[DFT (PBEsol)] Ni4Mn3Co [P4/mmm] (remark: not the ground state): conventional cell volume = 83.96 Å³, number of atoms in the cell = 8
[DFT (r2SCAN)] Ca2NaSbO [P4/mmm]: conventional cell volume (5 atoms) = 105.9 Å³, volume per atom = 21.17 Å³
[DFT (r2SCAN)] Rb2Br3ClF2 [I4mm]: conventional cell volume = 468.8 Å³, number of formula units Z = 2, volume per atom = 29.30 Å³
[SevenNet-l3i5 (machine-learned potential)] ZnCaPH [R-3m]: conventional cell volume (hexagonal axes, 24 atoms) = 409.2 Å³
[DFT (r2SCAN)] RhLaB [Pbam]: conventional cell volume (12 atoms) = 214.7 Å³
[SCAN+rVV10] Pd6AgAlGa [Fmm2]: conventional cell volume = 525.4 Å³, number of formula units Z = 4
[DFT (r2SCAN)] ReWNbTa [F-43m]: conventional cell volume (16 atoms) = 263.8 Å³
[hybrid DFT (HSE06)] CrZr5N6 [C2/m] (remark: not the ground state): conventional cell volume (Z = 2) = 274.7 Å³, volume per atom = 11.44 Å³
[DFT (r2SCAN)] Lu4Se5S [Pm]: conventional cell volume = 270.3 Å³, number of formula units Z = 1, volume per atom = 27.03 Å³
[DFT (PBEsol)] Pt5SnSb [P4/mmm]: conventional cell volume = 121.4 Å³, number of formula units Z = 1, volume per atom = 17.35 Å³
[DFT (r2SCAN)] wadeite-type K2Si4O9: conventional cell volume (30 atoms) = 361.2 Å³, volume per atom = 12.04 Å³
[r2SCAN+rVV10] C32H24N2O2 [P-1]: conventional cell volume (Z = 1) = 546.0 Å³
[revTPSS] MgSc2Co [P4/mmm] (remark: doubtful: the cell isn't fully relaxed): conventional cell volume (4 atoms) = 76.63 Å³
[SevenNet-l3i5 (machine-learned potential)] NiMgP [P-6m2]: conventional cell volume (3 atoms) = 44.48 Å³, volume per atom = 14.83 Å³
[BEEF-vdW] Y2Ni2In [Immm]: conventional cell volume (Z = 2) = 204.9 Å³
[hybrid DFT (HSE06)] FeSrSbO5 [C2/c]: conventional cell volume = 440.0 Å³, number of formula units Z = 4
[DFT (PBEsol)] ZnBiS2Cl [C2/m]: conventional cell volume (20 atoms) = 418.4 Å³, volume per atom = 20.92 Å³
[PET-OMat-S (machine-learned potential)] V3NbSe10 [P1]: conventional cell volume = 312.0 Å³, number of atoms in the cell = 14, volume per atom = 22.29 Å³
[DFT (r2SCAN)] NaAsH2 [Cm]: conventional cell volume = 132.5 Å³, number of atoms in the cell = 8
[PBE+D3] InLi3 [Fm-3m]: conventional cell volume (16 atoms) = 284.4 Å³
[DFT (PBEsol)] Cs6OSe2 [P-3m1]: conventional cell volume = 332.7 Å³, number of atoms in the cell = 9
[AM05] AgAu [Pmma]: conventional cell volume (Z = 2) = 68.41 Å³
[DFT (PBEsol)] Cu2CdSnS4 [C2]: conventional cell volume = 332.0 Å³, number of atoms in the cell = 16
[r2SCAN+rVV10] GdCe2Rb5S8 [C2/m]: conventional cell volume = 2821 Å³, number of formula units Z = 6
[DFT (PBEsol)] Ti3Co3RhAl [C2221]: conventional cell volume (Z = 4) = 413.0 Å³
[DFT (r2SCAN)] SrAg3 [R-3m]: conventional cell volume (hexagonal axes, 12 atoms) = 300.6 Å³
[rVV10] C4H12F4O2Se2Sn2 [P-1]: conventional cell volume = 309.8 Å³, number of formula units Z = 1, volume per atom = 11.92 Å³
[MS1] Nb2CSb MAX phase: conventional cell volume = 125.6 Å³, number of formula units Z = 2, volume per atom = 15.70 Å³
[DFT (PBEsol)] CrAgLiO4 [I-4]: conventional cell volume = 200.0 Å³, number of formula units Z = 2, volume per atom = 14.28 Å³
[DFT (r2SCAN)] Ga5Al3Ca2 [Amm2]: conventional cell volume = 408.7 Å³, number of atoms in the cell = 20, volume per atom = 20.44 Å³
[DFT (PBEsol)] Ba5N2SeS [Cm]: conventional cell volume (18 atoms) = 526.5 Å³
[EAM (force field)] dhcp Al: conventional cell volume = 67.42 Å³, number of atoms in the cell = 4